First-principles data

Sc2ZrRh3Si3 (Amm2)
functional: DFT (r2SCAN)
nearest neighbours (Rh–Si): 2.49 Å
nearest neighbours (Sc–Si): 2.73 Å
nearest neighbours (Zr–Si): 2.75 Å

Sn4O(PO4)2 (P-1)
functional: DFT (r2SCAN)
nearest neighbours (P–O): 1.51 Å
nearest neighbours (Sn–O): 2.06 Å

Cs4Mg2PbSn (Amm2)
functional: DFT (r2SCAN)
nearest neighbours (Mg–Sn): 2.79 Å
nearest neighbours (Mg–Pb): 2.83 Å
nearest neighbours (Cs–Cs): 4.08 Å

YAgAs2 (Pnma)
functional: DFT (r2SCAN)
nearest neighbours (As–As): 2.57 Å
nearest neighbours (Ag–As): 2.78 Å
nearest neighbours (Y–As): 2.95 Å

Zr3Fe3N (Fd-3m)
functional: DFT (r2SCAN)
nearest neighbours (Zr–N): 2.25 Å
nearest neighbours (Fe–Fe): 2.53 Å

CuHg2AlSe4 (I-4)
functional: r2SCAN+rVV10
nearest neighbours (Cu–Se): 2.39 Å
nearest neighbours (Al–Se): 2.40 Å
nearest neighbours (Hg–Se): 2.66 Å

ZrNiIrZn (I-4m2)
functional: DFT (r2SCAN)
nearest neighbours (Ni–Zn): 2.71 Å
nearest neighbours (Zr–Ir): 2.71 Å
nearest neighbours (Zr–Ni): 2.71 Å

C12H12N4O7 (P2_1)
functional: r2SCAN+rVV10
nearest neighbours (H–N): 1.03 Å
nearest neighbours (H–O): 1.03 Å
nearest neighbours (C–H): 1.08 Å
nearest neighbours (C–O): 1.23 Å
nearest neighbours (O–N): 1.23 Å
nearest neighbours (C–N): 1.34 Å

Y2Zr24O51 (Pmm2)
functional: DFT (r2SCAN)
nearest neighbours (Y–O): 2.07 Å
nearest neighbours (Zr–O): 2.07 Å

MoPt6Ag (P4/mmm)
functional: DFT (r2SCAN)
nearest neighbours (Mo–Pt): 2.73 Å
nearest neighbours (Pt–Pt): 2.73 Å
nearest neighbours (Pt–Ag): 2.80 Å

Ag3Te2Cl2 (C2/m)
functional: r2SCAN+rVV10
nearest neighbours (Ag–Cl): 2.68 Å
nearest neighbours (Te–Te): 2.72 Å

MoGa12 (Im-3m)
functional: DFT (r2SCAN)
nearest neighbours (Ga–Ga): 2.71 Å
nearest neighbours (Mo–Ga): 2.76 Å

NaTlBeCl4 (P21/m)
functional: r2SCAN+rVV10
nearest neighbours (Be–Cl): 2.01 Å
nearest neighbours (Na–Cl): 2.74 Å
nearest neighbours (Tl–Cl): 3.12 Å

KTlFe2Cl8 (C2/m)
functional: r2SCAN+U+rVV10
nearest neighbours (Fe–Cl): 2.21 Å
nearest neighbours (K–Cl): 3.16 Å
nearest neighbours (Tl–Cl): 3.20 Å

Cs3Ca2US6 (C2/m)
functional: r2SCAN+rVV10
nearest neighbours (U–S): 2.64 Å
nearest neighbours (Ca–S): 2.85 Å
nearest neighbours (Cs–S): 3.42 Å

NaCu2SnF8 (Cmmm)
functional: r2SCAN+U
nearest neighbours (Sn–F): 1.96 Å
nearest neighbours (Cu–F): 1.98 Å
nearest neighbours (Na–F): 2.13 Å

MnIn2SeS3 (P1)
functional: r2SCAN+rVV10
nearest neighbours (Mn–S): 2.41 Å
nearest neighbours (In–S): 2.47 Å
nearest neighbours (Mn–Se): 2.54 Å

Ti5AlGe3 (P63/mcm)
functional: DFT (r2SCAN)
nearest neighbours (Ti–Al): 2.57 Å
nearest neighbours (Ti–Ge): 2.62 Å
nearest neighbours (Ti–Ti): 2.68 Å

Lu2Ni12P7 (P-6)
functional: DFT (r2SCAN)
nearest neighbours (Ni–P): 2.14 Å
nearest neighbours (Lu–P): 2.81 Å

RbBe2Br5 (C2)
functional: r2SCAN+rVV10
nearest neighbours (Be–Br): 2.11 Å
nearest neighbours (Rb–Br): 3.57 Å

CoMoPoO6 (P2_12_12)
functional: r2SCAN+U+rVV10
nearest neighbours (Mo–O): 1.73 Å
nearest neighbours (Po–O): 2.03 Å
nearest neighbours (Co–O): 2.06 Å

La2NiAuN (P4/mmm)
functional: DFT (r2SCAN)
nearest neighbours (Ni–N): 1.85 Å
nearest neighbours (La–N): 2.62 Å
nearest neighbours (La–Au): 3.21 Å

Sr2Os3B5 (C2)
functional: DFT (r2SCAN)
nearest neighbours (B–B): 1.66 Å
nearest neighbours (Os–B): 1.98 Å
nearest neighbours (Sr–B): 2.76 Å

K5CuP2 (R-3m)
functional: r2SCAN+rVV10
nearest neighbours (Cu–P): 2.21 Å
nearest neighbours (K–P): 3.29 Å
nearest neighbours (K–Cu): 3.30 Å
nearest neighbours (K–K): 3.45 Å